Calculated properties

Formula & Symmetry & System & Method & Surface energy σ [J/m^2] \\
\hline
CaBiTaO$_5$ & No. 14 & (21$\bar{1}$) slab & r2SCAN & 0.72 \\
BaSeF & Cmce & (311) surface & r2SCAN+rVV10 & 0.50 \\
Nb$_5$Ge$_3$B & No. 62 & (101) slab & r2SCAN & 1.81 \\
ScTaB4 & P6/mmm & (10-12) surface & r2SCAN & 2.88 \\